Simulation summary

Compound & Symmetry & Method & Permittivity at 633 nm (ε1) & Permittivity at 633 nm (ε2) \\
\hline
Ta2Rh9Zn & P4/mmm & r2SCAN & 0.32 & 34 \\
Pt3Fe2V3 & Immm, No. 71 & r2SCAN & 6.5 & 29 \\